First-principles data

Calculations on C₂GaO₆Rb (space group R3̄) with SevenNet-0 (machine-learned potential) yield a unit cell volume (hexagonal axes, 30 atoms) of 402.6 Å³.
With MACE-MPA-0 (machine-learned potential), we obtain for In₃Sc₅ (space group C2/m) (remark: doubtful) a conventional cell volume of 766.6 Å³ and a number of atoms in the cell of 32.
Calculations on AlGaMg₄Pd₂ (space group P6̄m2) with r²SCAN yield a unit cell volume of 143.8 Å³ and a number of formula units Z of 1.
Calculations on O₅PTa (space group P4/nmm) with SevenNet-0 (machine-learned potential) yield a cell volume of 171.7 Å³ and a number of atoms in the cell of 14.
With r²SCAN, we obtain for CFe₂Si₂Th (space group P4/mmm) a volume of the unit cell of 84.00 Å³ and a number of atoms in the cell of 6.
Calculations on CaCrO₄ (space group Imma) with PET-OMAD-S (machine-learned potential) yield a cell volume V (24 atoms) of 330.3 Å³.
With GGA-PBE, we obtain for pyrite-type As₂Pd a unit cell volume of 224.4 Å³ and a number of formula units Z of 4.
Calculations on AuF₈Ta (space group P1̄) with r2SCAN+rVV10 yield a conventional cell volume (20 atoms) of 272.2 Å³.
With rVV10, we obtain for SnTiMoSe6 (space group P3m1) a unit cell volume of 212.3 Å³ and a number of formula units Z of 1.
Calculations on N₂Ti₃W (space group Imm2) with PET-OMat-S (machine-learned potential) yield a cell volume of 150.0 Å³, a number of formula units Z of 2 and a volume per atom of 12.50 Å³.
Calculations on CuGaO₂ (space group P6̄m2) with GGA-PBEsol yield a unit cell volume of 45.29 Å³, a number of atoms in the cell of 4 and a volume per atom of 11.32 Å³.
With BLYP, we obtain for O₆Os₂Rb (space group Fd3̄m) a unit-cell volume (Z = 8) of 1096 Å³ and a volume per atom of 15.22 Å³.
With MACE-MPA-0 (machine-learned potential), we obtain for Cu₄NbTi₄W₃ (space group P1̄) a conventional cell volume of 361.8 Å³, a number of formula units Z of 2 and a volume per atom of 15.07 Å³.
With r²SCAN, we obtain for BaBeO₄Si (space group Cm) a cell volume V (Z = 2) of 191.2 Å³ and a volume per atom of 13.66 Å³.
With PET-OMAD-S+D3(BJ) (machine-learned potential), we obtain for BrCClY₂ (space group P1) a cell volume V (15 atoms) of 318.3 Å³.
With SevenNet-l3i5 (machine-learned potential), we obtain for CrPt₁₂V₃ (space group Im3̄m) a unit cell volume of 483.5 Å³, a number of atoms in the cell of 32 and a volume per atom of 15.11 Å³.
Calculations on Td-IrTaTe₄ with PET-OMAD-S+D3(BJ) (machine-learned potential) yield a conventional cell volume (Z = 4) of 571.3 Å³ and a volume per atom of 23.80 Å³.
Calculations on L12 AlCu₃ (space group Pm3̄m) with optB88-vdW yield a unit cell volume of 50.05 Å³, a number of formula units Z of 1 and a volume per atom of 12.51 Å³.
With PET-OMat-S (machine-learned potential), we obtain for BaHg₄Sr₂ (space group Immm) a conventional cell volume of 485.0 Å³ and a number of formula units Z of 2.
Calculations on KTlSe2 (space group I-42d) with r²SCAN yield a unit cell volume of 545.6 Å³ and a number of formula units Z of 4.
Calculations on Cu4Si (space group I4/m) with r²SCAN yield a conventional cell volume of 115.6 Å³ and a number of formula units Z of 2.
Calculations on F₃₂Ge₇P (space group I4̄3m) with optB86b-vdW yield a unit cell volume (Z = 2) of 1264 Å³.
With r²SCAN, we obtain for stannite-type Cu₂GeSe₄Zn a cell volume (Z = 2) of 348.3 Å³ and a volume per atom of 21.77 Å³.
With r²SCAN, we obtain for Cd₂STe (space group I4̄2d) a unit cell volume (16 atoms) of 479.4 Å³.